Simulation summary

r2SCAN gives FeGe4P4 (space group P1) a strongest infrared line wavenumber of 268 1/cm, an absolute infrared intensity of the most intense band of 746 km/mol, a sum of IR intensities of 2703 km/mol and a wavenumber of the highest-lying longitudinal polar phonon of 420 1/cm.

r²SCAN+U and HSE06 gives CaMn3(CO3)4 (space group R32) a strongest infrared line wavenumber of 1423 1/cm, an absolute infrared intensity of the most intense band of 10628 km/mol, a sum of IR intensities of 16059 km/mol and a wavenumber of the highest-lying longitudinal polar phonon of 1591 1/cm.

r2SCAN predicts that cubic KCdF3 (space group Pm-3m) has a strongest infrared line wavenumber of 444 1/cm, an absolute infrared intensity of the most intense band of 496 km/mol, a sum of IR intensities of 939 km/mol and a wavenumber of the highest-lying longitudinal polar phonon of 501 1/cm.

r²SCAN+rVV10 and r²SCAN predicts that SrYAgSe3 (space group Cmcm) has a strongest infrared line wavenumber of 136 1/cm, an absolute infrared intensity of the most intense band of 451 km/mol, a sum of IR intensities of 1394 km/mol and a wavenumber of the highest-lying longitudinal polar phonon of 221 1/cm.

r2SCAN predicts that LuTaO4 (space group I41/a) has a strongest infrared line wavenumber of 637 1/cm, an absolute infrared intensity of the most intense band of 2486 km/mol, a sum of IR intensities of 5499 km/mol and a wavenumber of the highest-lying longitudinal polar phonon of 807 1/cm.

r2SCAN gives LaAgOS (space group P4/nmm) a strongest infrared line wavenumber of 299 1/cm, an absolute infrared intensity of the most intense band of 1295 km/mol, a sum of IR intensities of 2876 km/mol and a wavenumber of the highest-lying longitudinal polar phonon of 539 1/cm.

r2SCAN predicts that calcium zincate (CaZn2(OH)6·2H2O) has a strongest infrared line wavenumber of 3160 1/cm, an absolute infrared intensity of the most intense band of 4203 km/mol, a sum of IR intensities of 18521 km/mol and a wavenumber of the highest-lying longitudinal polar phonon of 3787 1/cm.

r²SCAN+rVV10 and r²SCAN predicts that BaP3 (space group C2/m) has a strongest infrared line wavenumber of 122 1/cm, an absolute infrared intensity of the most intense band of 158 km/mol, a sum of IR intensities of 658 km/mol and a wavenumber of the highest-lying longitudinal polar phonon of 434 1/cm.

r²SCAN+rVV10 and r²SCAN predicts that VOF3 (space group P21/c) has a strongest infrared line wavenumber of 502 1/cm, an absolute infrared intensity of the most intense band of 389 km/mol, a sum of IR intensities of 1614 km/mol and a wavenumber of the highest-lying longitudinal polar phonon of 1148 1/cm.

r2SCAN predicts that Ba2SrO3 (space group Immm) has a strongest infrared line wavenumber of 139 1/cm, an absolute infrared intensity of the most intense band of 1001 km/mol, a sum of IR intensities of 4287 km/mol and a wavenumber of the highest-lying longitudinal polar phonon of 433 1/cm.

r²SCAN+rVV10 and r²SCAN gives CsSCN (space group Pnma) a strongest infrared line wavenumber of 2094 1/cm, an absolute infrared intensity of the most intense band of 464 km/mol, a sum of IR intensities of 970 km/mol and a wavenumber of the highest-lying longitudinal polar phonon of 2112 1/cm.

r2SCAN gives Ba3Lu4O9 (space group R32) a strongest infrared line wavenumber of 250 1/cm, an absolute infrared intensity of the most intense band of 3333 km/mol, a sum of IR intensities of 12256 km/mol and a wavenumber of the highest-lying longitudinal polar phonon of 690 1/cm.

r2SCAN predicts that CaGe(PO4)2 (space group C2/c) has a strongest infrared line wavenumber of 944 1/cm, an absolute infrared intensity of the most intense band of 2132 km/mol, a sum of IR intensities of 9003 km/mol and a wavenumber of the highest-lying longitudinal polar phonon of 1238 1/cm.

r²SCAN+U and HSE06 gives Ni5O8 (space group R-3m) a strongest infrared line wavenumber of 559 1/cm, an absolute infrared intensity of the most intense band of 2331 km/mol, a sum of IR intensities of 7119 km/mol and a wavenumber of the highest-lying longitudinal polar phonon of 677 1/cm.

r²SCAN+rVV10 and r²SCAN gives SrLaCuSe2S (space group Cmcm) a strongest infrared line wavenumber of 251 1/cm, an absolute infrared intensity of the most intense band of 362 km/mol, a sum of IR intensities of 1583 km/mol and a wavenumber of the highest-lying longitudinal polar phonon of 293 1/cm.

r²SCAN+U and HSE06 predicts that Ca3Co(SeO3)4 (space group I41/a) has a strongest infrared line wavenumber of 684 1/cm, an absolute infrared intensity of the most intense band of 2484 km/mol, a sum of IR intensities of 9296 km/mol and a wavenumber of the highest-lying longitudinal polar phonon of 852 1/cm.